First-principles data

| crystal | symmetry | theory | result |
|---|---|---|---|
| RbVF3 | P63/mmc | DFT (r2SCAN) | unit cell volume (Z = 2) 162.3 Å³; volume per atom 16.23 Å³ |
| F2 O6 Sc1 Se2 Y1 | No. 6 | DFT (PBEsol) | unit-cell volume (Z = 1) 183.6 Å³; volume per atom 15.30 Å³ |